DFT results

Calculations on SrZn(CN$_2$)$_2$ [Cmcm] with r²SCAN yield a shear modulus of 18.1 GPa, a Young's modulus of 50.1 GPa, a Poisson ratio of 0.39, a density of 3.38 g/cm³, a hydrostatic bulk modulus of 61.6 GPa and a universal anisotropy index of 7.1.
With r²SCAN, we obtain for Zr$_3$Rh$_2$IrAl$_3$ [P-62m] a shear modulus of 41.1 GPa, a Young's modulus of 114 GPa, a Poisson ratio of 0.38, a density of 8.05 g/cm³, a hydrostatic bulk modulus of 164 GPa and a universal anisotropy index of 3.9.
Calculations on C$_2$H$_6$O$_6$Zn [P2$_1$/c] with r2SCAN+rVV10 yield a shear modulus of 13.3 GPa, a Young's modulus of 34.9 GPa, a Poisson ratio of 0.32, a density of 2.32 g/cm³, a hydrostatic bulk modulus of 30.7 GPa and a universal anisotropy index of 0.67.
Calculations on Na$_2$NiSiO$_4$ [P2/m] with r²SCAN yield a shear modulus of 93 GPa and a Young's modulus of 231 GPa.
Calculations on La$_2$Au$_4$GaAl$_3$ [P-4m2] with r²SCAN yield a shear modulus of 39.8 GPa, a Young's modulus of 106 GPa, a Poisson ratio of 0.33, a density of 9.71 g/cm³, a hydrostatic bulk modulus of 103 GPa and a universal anisotropy index of 0.40.
With r2SCAN+rVV10, we obtain for sodium tricyanomelaminate trihydrate [P-62c] a shear modulus of 14.9 GPa, a Young's modulus of 38.7 GPa, a Poisson ratio of 0.29, a density of 1.86 g/cm³, a hydrostatic bulk modulus of 29.0 GPa and a universal anisotropy index of 2.4.
With r²SCAN, we obtain for PbBiCu$_4$FeS$_6$ [Pmc2$_1$] a shear modulus of 28.1 GPa, a Young's modulus of 74.1 GPa, a Poisson ratio of 0.32, a density of 6.09 g/cm³, a hydrostatic bulk modulus of 67.5 GPa and a universal anisotropy index of 0.41. In experiments on PbBiCu4FeS6 (Pmc21), the density is 6.06 g/cm³ (miharaite, calculated from X-ray cell).
With r²SCAN, we obtain for barium metaniobate [Pbam] a shear modulus of 62 GPa and a Young's modulus of 160 GPa.
Calculations on Mg$_2$Zr$_2$Ag [I4/mmm] with r²SCAN yield a shear modulus of 36.3 GPa, a Young's modulus of 92.8 GPa, a Poisson ratio of 0.28, a density of 5.33 g/cm³, a hydrostatic bulk modulus of 69.9 GPa and a universal anisotropy index of 1.2.
Calculations on Sc$_4$CuGa$_3$ [R-3m] with r²SCAN yield a shear modulus of 41.7 GPa, a Young's modulus of 108 GPa, a Poisson ratio of 0.29, a density of 5.14 g/cm³, a hydrostatic bulk modulus of 87.5 GPa and a universal anisotropy index of 2.8.
With r2SCAN+rVV10, we obtain for C$_{34}$H$_{42}$Cl$_2$N$_2$ [P-1] a shear modulus of 5.6 GPa, a Young's modulus of 14.6 GPa, a Poisson ratio of 0.29, a density of 1.35 g/cm³, a hydrostatic bulk modulus of 11.4 GPa and a universal anisotropy index of 2.2.
Calculations on Sc$_2$Co$_{21}$B$_6$ [Fm-3m] with r²SCAN yield a shear modulus of 84 GPa and a Young's modulus of 221 GPa.